Computed values

Q: What does DFT-HSE06 give for glaserite-type K3YbV2O8?
A: The calculated band gap is 4.81 eV.

Q: What does DFT-r2SCAN give for TiF (R-3m)?
A: The calculated band gap is 0.00 eV.